DFT results

When orthorhombic CsPt2Cd3 (Cmcm) is calculated with r2SCAN, the heat of formation is -0.35 eV/atom.

We ran r2SCAN on Pb3Se2I2 (C2/m) and found that its heat of formation is -0.77 eV/atom.

When orthorhombic Na2SrGeS4 (Fmm2) is calculated with r2SCAN, the heat of formation is -1.35 eV/atom.

When cubic Nb6CoRh (Pm-3) (1/1 superlattice) is calculated with r2SCAN+rVV10, the heat of formation is -0.15 eV/atom.